Calculated properties

Calculations on BaRhPdSb2 (P4/nmm, no. 129) with r2SCAN meta-GGA yield a N(E_F) including spin-orbit coupling of 0.52 per eV per atom.

Calculations on ordered Mg0.5Cd0.5Te (Pmc21, no. 26) with r2SCAN meta-GGA yield a powder SHG coefficient of 15.2 pm/V, a maximum second-order NLO coefficient d for co-polarized fundamental and SH waves of 30.1 pm/V and a Miller's rule coefficient Δ of 0.123 pm/V.

With r2SCAN meta-GGA, we obtain for a V_B[0] center in FeCo2B (Pnma, no. 62) (boron-rich environment) a formation energy before geometry optimization of 1.21 eV and a change in total magnetization of 1.4 μB.

With Boltzmann equation in r2SCAN+rVV10, with Hg's mass set to 112.4, we obtain for MgHgZn2Se4 (I-42m, no. 121) (temperature: 300, mass of: Hg, mass: 112.4) a share of κ_lat due to interband phonon tunnelling at room temperature (r2SCAN, Boltzmann equation, mass substitution on one element) of 4.00 %, a Γ_4ph/Γ_total of heat-carrying phonons at room temperature (r2SCAN, BTE, mass of one element changed) of 26.8 %, a phonon MFP at 50% κ_L accumulation at room temperature from the r2SCAN BTE with the atomic mass of one element modified of 32.1 nm, an a-axis lattice thermal conductivity κ_lat at room temperature with mass substitution on one element (r2SCAN, phonon BTE) of 3.13 W/m-K, a b-axis lattice thermal conductivity at room temperature (BTE, r2SCAN) with the atomic mass of one element changed of 3.13 W/m-K and a κ_ph ∥ c (300 K, phonon BTE, DFT-r2SCAN, modified mass for one element) of 2.43 W/m-K.

With r2SCAN meta-GGA, we obtain for ordered Ga0.5Al0.5N (Pmn21, no. 31) a maximum distance from Ga to its first-shell neighbors of 1.960 Å.

With r2SCAN+rVV10 shifted to the HSE06 gap, we obtain for BaHfTe3 (Pnma, no. 62) a calculated optical absorption onset relative to E_g of 0.00 eV, a direct absorption edge (α = 10 μm⁻¹) of 1.88 eV, an α_direct at λ = 589 nm of 19 per μm and an ideal solar cell efficiency for a 0.5 μm thick absorber with direct absorption only of 6.8 %.

With r2SCAN meta-GGA, we obtain for X1-yttrium monosilicate a maximum phonon wavenumber of 1074 cm-1, a maximum longitudinal phonon frequency at the Gamma point of 1068 cm-1, a first moment of the normalized phonon density of states of 411 cm-1, a Debye temperature from the mean phonon frequency of 788 K, a maximum phonon gap of 243 cm-1 and an energy of zero-point lattice vibrations of 76.4 meV atom⁻¹.

Calculations on AuF3 (R-3c) with r2SCAN meta-GGA yield a D_calc of 6.13 g/cm³. As measured, AuF3 (P6122) has a density of 6.75 g/cm³ (293 K).

With GGA-PBEsol, we obtain for LuNbCo4 (F-43m, no. 216) a formation enthalpy of -0.2 eV/atom.

With r2SCAN+U, we obtain for MnAlIrO6 (P-31c) a quadrupole asymmetry parameter for oxygen of 0.80, a modulus of the oxygen nuclear quadrupole coupling e²Qq/h of 5.23 MHz and a highest NQR transition frequency for O of 1.43 MHz.

Calculations on Na2Pa2USe6 (C2/m, no. 12) with r2SCAN+rVV10 yield an avg. Bader charge (Na) of 0.86 e, an avg. Bader charge (Pa) of 1.96 e, an avg. Bader charge (U) of 1.79 e and an avg. Bader charge (Se) of -1.24 e.

Calculations on Li4Sc3InS8 (R-3m) with r2SCAN meta-GGA yield a hole effective mass in the ab plane of 0.83 m0 and a c-axis hole effective mass of 1.2 m0.

Calculations on Hg3AsSe4Br (P63mc, no. 186) with r2SCAN+rVV10 yield a C11 of 72.7 GPa, a C12 of 31.5 GPa, a C13 of 20.4 GPa, a C33 of 28.0 GPa and a C44 of 12.3 GPa.

With HSE06+BSE, we obtain for InSnCrCl6 (P3, no. 143) a lowest direct exciton binding energy of 2.033 eV.

With r2SCAN shifted to the HSE06 gap, we obtain for BaMoTeO5F2 (P21/c, no. 14) a direct absorption edge (α = 1 μm⁻¹) of 4.13 eV, a calculated optical absorption onset relative to E_g of 0.23 eV, a direct absorption edge (α = 10 μm⁻¹) of 4.26 eV, an α_direct at λ = 589 nm of 0.00 per μm and an ideal solar cell efficiency for a 0.5 μm thick absorber with direct absorption only of 0.0 %.

Calculations on Cs2ZrBr4F2 (C2/m, no. 12) with r2SCAN+rVV10 yield a Bader volume averaged over Cs sites of 37.2 Å^3, a Bader volume averaged over Zr sites of 11.6 Å^3, a Bader volume averaged over Br sites of 38.2 Å^3 and a Bader volume averaged over F sites of 18.4 Å^3.